| Compound | Symmetry | System | Functional | Result |
|---|---|---|---|---|
| MgPd4Ga3 | No. 166 | - | r2SCAN | atomic volume 14.8 Å3/atom |
| Ti2Ru3Al | No. 123 | - | r2SCAN | mean imaginary dielectric constant ε₂ due to interband transitions at wavelengths of 800 to 2500 nm 9.7 |
| K2CdBr2Cl2 | No. 12 | - | PET-OMAD-S (machine-learned potential) | atomic volume 29.9 Å3/atom |
| Sc2MnRh3 | No. 65 | - | optB88-vdW | electronic DOS in a window of about ±0.2 eV centered on the Fermi energy 0.330 states/eV per atom; spin polarisation in the vicinity of the Fermi level 27.20 %; max. atomic spin moment ms 3.660 Bohr magnetons |
| Ba6PdS5 | No. 12 | 300 K | r²SCAN+rVV10 | phonon frequency at which cumulative κ_lat reaches 50% of the total 34 cm^-1; phonon frequency at which cumulative κ_lat reaches 90% of the total 75 cm^-1 |
| FeSc2SnO6 | No. 1 | - | r²SCAN+U | B0 178 GPa |
| CrOCl | No. 59 | 600 K | r²SCAN+U+rVV10 | lattice thermal conductivity (kL) 12 W/m·K; lattice thermal conductivity κl in the absence of isotopic disorder 12 W/m·K; lattice thermal conductivity at a crystallite size of 100 nm 8.1 W/m·K; thermal diffusivity due to phonons 5.0 mm²/s; isochoric heat capacity per unit volume 2.46 MJ/(m³ K); specific-heat-weighted anharmonic phonon linewidth in percent of frequency 1.8 |
| TlCuFeSe2 | No. 119 | - | r²SCAN shifted to the HSE06 gap | calculated absorption onset energy minus bandgap 0.50 eV; energy at which direct absorption first reaches 10 per micrometre 1.93 eV; absorption coefficient at 589 nm from direct transitions 21 per μm; theoretical maximum power conversion efficiency of a 0.5 μm thick solar cell from direct absorption 17.5 % |
| TaNi2B2 | No. 139 | - | r2SCAN | resistivity–mean free path product along the worst axis 14.6 ×10⁻¹⁶ Ω m² |
| HfGeO4(001) covered by Gd2Ti2O7(100) | - | - | r²SCAN+rVV10 | work of separation W_sep 1.71 J m⁻²; minimum atom–atom distance between film and substrate 2.08 angstrom; interface dipole potential -0.302 eV |
| SrLa5Zn4 | P4/mmm | - | r2SCAN | strontium 4d density of states at the Fermi energy per eV per strontium atom 0.40; lanthanum 5d density of states at the Fermi energy per eV per lanthanum atom 1.15; lanthanum 4f density of states at the Fermi energy per eV per lanthanum atom 0.11; zinc 3d density of states at the Fermi energy per eV per zinc atom 0.015 |
| KAsP2O8 | No. 147 | - | r2SCAN | shortest P–O bond length 1.48 angstrom; shortest As–O bond length 1.81 angstrom; shortest K–O bond length 2.89 angstrom |
| Ag4Cu3F10 | I4/mmm | (103) surface, ending in CuF over F and Ag | r2SCAN | work function 6.05 eV |
| Ca3Au3Si | C2/m | - | r2SCAN | atomic volume 23.4 Å3/atom |
| MgMnIn2Br6 | No. 2 | - | r²SCAN+U+rVV10 | conduction-band density-of-states effective mass 0.44 m_0; CB effective density of states at 300 K 7.2e+18 cm^-3; splitting between the lowest CB and the next like-spin CB 0.22 eV; hole effective mass mh* 2.2 m_0; density of states effective mass of holes 4.0 m_0; Nv at 300 K 2e+20 cm^-3 |
| BaCr2O4 | No. 59 | 300 K | r²SCAN+U | median speed of the phonons responsible for heat conduction along the easiest heat-flow direction 3.3 km s⁻¹; median lifetime of heat-carrying phonons along the direction of highest thermal conductivity 5.4 ps |